First-principles data

Calculations on ScCo2RhB in P4/mmm with r²SCAN yield an absorption of a small sphere in water (400 to 700 nm) of 12 μm²/μm³ and an absorption of a small sphere in water (700 to 1350 nm) of 3.3 μm²/μm³. With DFT-LDA, we obtain for a neutral H monovacancy in Cl2H4MnO2 in #12 (36-atom cell, from the pure elements) (remark: not the ground state; doubtful: it includes the strain energy of another functional's geometry) a defect formation energy of 1.7 eV. With MACE-MPA-0 (machine-learned potential), we obtain for PtSnZn in #216 a shear modulus (Hill average) of 16.59 GPa, a Young's modulus (Hill average) of 46.73 GPa, an elastic constant C11 of 98.99 GPa, an elastic constant C12 of 78.56 GPa, an elastic constant C44 of 22.95 GPa and a Poisson's ratio (Hill average) of 0.409. With r2SCAN+rVV10, we obtain for CrTa2S6 in C2/m an exfoliation energy of 20.1 meV/Å², an exfoliation energy of 67 meV/atom, an exfoliation energy from a better stacking of 21.5 meV/Å², a layer states at Fermi level of 0.27 per eV per atom and a layer work function of 5.35 eV. With HSE, we obtain for FNa2O2Rh in #164 a calculated least direct gap of 3.49 eV and a calculated band gap with spin-orbit coupling of 3.34 eV. With r2SCAN+rVV10 with HSE06 band edges, we obtain for an As monovacancy in As4Ga2MgSn in #121 (in the growth that favours it most) a formation energy with Fermi level at valence band top (charge -3) of 6.12 eV. With HSE06 + spin-orbit coupling, we obtain for InPd2SbZr2 in #122 a undoped carriers of each sign (300 K) of 1.9e+14 per cm³, a undoped carriers of each sign (600 K) of 3.2e+17 per cm³ and a undoped carriers of each sign (900 K) of 5.1e+18 per cm³. With r²SCAN, we obtain for Ca2Cu3Ga6 in #189 a bulk modulus of 74 GPa. With r²SCAN, we obtain for amorphous Ni57W43 alloy (remark: a learned potential made the glass; some cells are partly ordered; this method failed its lab check) a total thermal conductivity at 300 K of 6.00 W/(m K), an electronic thermal conductivity at 300 K of 5.43 W/(m K) and a vibrational thermal conductivity at 300 K of 0.57 W/(m K). With r²SCAN, we obtain for H5Na3Ni in #63 an elastic constant (C11) of 53.7 GPa, an elastic constant (C12) of 19.4 GPa, an elastic constant (C13) of 15.6 GPa, an elastic constant (C22) of 61.9 GPa, an elastic constant (C23) of 20.2 GPa and an elastic constant (C33) of 77.0 GPa. With r²SCAN, we obtain for CoGaHo in #62 a Curie Weiss temperature without 4f moments of -361 K. With r²SCAN, we obtain for Pd2PtY in #123 a colour CIELAB (L*) of 79, a colour CIELAB (a*) of -3, a colour CIELAB (b*) of -5 and a colour CIELAB (C*) of 6.